HSEsol predicts that In$_2$CdAg$_3$Pd$_3$Pt$_3$ (Cmm2, No. 35) has a unit-cell volume (Z = 2) of 388.0 Å³.
r2SCAN predicts that ZrRh$_2$Cd intermetallic (Fm$\bar{3}$m, No. 225) has a unit cell volume (Z = 4) of 266.4 Å³.
r²SCAN+rVV10 predicts that GaOCl (Pca21) has a cell volume V of 234.1 Å³ and a number of atoms in the cell of 12.
SCAN predicts that PdCu2Ga (P4/mmm) has a unit cell volume (4 atoms) of 51.46 Å³.
r2SCAN predicts that V$_3$InCd$_2$Ag$_2$O$_{12}$ (Cc, No. 9) has a cell volume V of 1085 Å³, a number of atoms in the cell of 80 and a volume per atom of 13.56 Å³.
r²SCAN+U predicts that Na6Ni3Sn7O20 (P21/m) has a volume of the unit cell of 937.4 Å³, a number of atoms in the cell of 72 and a volume per atom of 13.02 Å³.
SevenNet-0 (machine-learned potential) predicts that the vanadium molybdenum germanide VMoGe$_4$ (C2/m, No. 12) has a unit cell volume of 182.5 Å³ and a number of formula units Z of 2.
PET-OMat-S (machine-learned potential) gives LiY$_2$ZnIn$_2$ intermetallic (P$\bar{6}$m2, No. 187) a unit cell volume of 140.0 Å³ and a number of formula units Z of 1.